Calculated properties

Task: estimate the r²SCAN result for Ta4Nb4NiBeSi2 [P4].
Answer: cell volume V (12 atoms) 188.3 Å³

Q: What does TM give for MoP2 (molybdenum diphosphide) [P-6m2]?
A: The cell volume V is 48.05 Å³ and the number of atoms in the cell is 3.